## PdTi6Ge [Pm-3]
DFT (r2SCAN) results
theoretical density: 6.05 g cm⁻³
formation energy with respect to competing phases: 21 meV per atom
energy of cohesion: 4.91 eV/atom
DOS(E_F): 1.07 per eV per atom

## Zr2MnZn [Fm-3m]
DFT (r2SCAN) results
theoretical density: 6.68 g cm⁻³
formation energy with respect to competing phases: 135 meV per atom
energy of cohesion: 4.10 eV/atom
DOS(E_F): 1.05 per eV per atom

## GaSc2Fe4MnY8O24 [P21/c]
DFT (r2SCAN) results
theoretical density: 5.55 g cm⁻³
formation energy with respect to competing phases: 18 meV per atom
energy of cohesion: 6.46 eV/atom

## Ni2Y3Si4 [C2/m]
DFT (r2SCAN) results
theoretical density: 5.17 g cm⁻³

## CoZr32Te31 [Cm]
DFT (r2SCAN) results
theoretical density: 7.29 g cm⁻³
formation energy with respect to competing phases: 62 meV per atom
energy of cohesion: 4.97 eV/atom
DOS(E_F): 0.37 per eV per atom

## TiScN2 [I41/amd]
DFT (r2SCAN) results
theoretical density: 4.87 g cm⁻³
formation energy with respect to competing phases: 26 meV per atom
energy of cohesion: 6.61 eV/atom
DOS(E_F): 0.32 per eV per atom

## Mg3Sb2 [Ia-3]
DFT (r2SCAN) results
theoretical density: 3.57 g cm⁻³
formation energy with respect to competing phases: -120 meV per atom
energy of cohesion: 2.56 eV/atom
experiment: Mg3Sb2 (P-3m1): density 4.088 g/cm³ (298 K)

## Cu3NiO6 [C2]
r²SCAN+U results
theoretical density: 5.79 g cm⁻³